DFT results

[r2SCAN meta-GGA] monoclinic double perovskite Sr2InNbO6: mean Bader basin volume (Sr) = 16.2 Å³, mean Bader basin volume (In) = 11.2 Å³, mean Bader basin volume (Nb) = 8.8 Å³, mean Bader basin volume (O) = 13.7 Å³
[r2SCAN meta-GGA] FePdAs6 [C2/m]: mean Bader basin volume (Fe) = 11.4 Å³, mean Bader basin volume (Pd) = 17.3 Å³, mean Bader basin volume (As) = 19.8 Å³
[r2SCAN meta-GGA] Sc3NiIr2 [P4/mmm]: mean Bader basin volume (Sc) = 9.9 Å³, mean Bader basin volume (Ni) = 19.8 Å³, mean Bader basin volume (Ir) = 24.1 Å³
[r2SCAN+U] Ra2CuTeO6 [C2/m]: mean Bader basin volume (Ra) = 25.5 Å³, mean Bader basin volume (Cu) = 9.4 Å³, mean Bader basin volume (Te) = 8.4 Å³, mean Bader basin volume (O) = 13.3 Å³
[r2SCAN meta-GGA] Ba4Sn3O10 [Cmce]: mean Bader basin volume (Ba) = 24.2 Å³, mean Bader basin volume (Sn) = 9.9 Å³, mean Bader basin volume (O) = 15.1 Å³
[r2SCAN meta-GGA] Sr2Pt4GaGe3 [P-4m2]: mean Bader basin volume (Sr) = 17.6 Å³, mean Bader basin volume (Pt) = 24.4 Å³, mean Bader basin volume (Ga) = 14.7 Å³, mean Bader basin volume (Ge) = 16.4 Å³
[r2SCAN meta-GGA] K3Cd4F12 [Im-3]: mean Bader basin volume (K) = 19.3 Å³, mean Bader basin volume (Cd) = 13.8 Å³, mean Bader basin volume (F) = 15.8 Å³
[r2SCAN+rVV10] TlBiCdBr6 [P-31c]: mean Bader basin volume (Tl) = 32.8 Å³, mean Bader basin volume (Bi) = 22.1 Å³, mean Bader basin volume (Cd) = 17.1 Å³, mean Bader basin volume (Br) = 39.7 Å³